At the r2SCAN+rVV10 level, CrSI (#59) shows a mean Bader basin volume (Cr) of 10.2 Å³, a mean Bader basin volume (S) of 23.2 Å³ and a mean Bader basin volume (I) of 43.4 Å³.
According to DFT (r2SCAN), barium platinum silicide (BaPtSi2) (#63) has a mean Bader basin volume (Ba) of 24.2 Å³, a mean Bader basin volume (Pt) of 25.2 Å³ and a mean Bader basin volume (Si) of 18.9 Å³.
At the r2SCAN+rVV10 level, cesium cerium bismuth sulfide (Cs3CeBi2S6) (#12) shows a mean Bader basin volume (Cs) of 36.3 Å³, a mean Bader basin volume (Ce) of 20.8 Å³, a mean Bader basin volume (Bi) of 22.6 Å³ and a mean Bader basin volume (S) of 32.0 Å³.
According to DFT (r2SCAN), TbPtSn (P-62m) has a mean Bader basin volume (Tb) of 16.7 Å³, a mean Bader basin volume (Pt) of 26.3 Å³ and a mean Bader basin volume (Sn) of 22.1 Å³.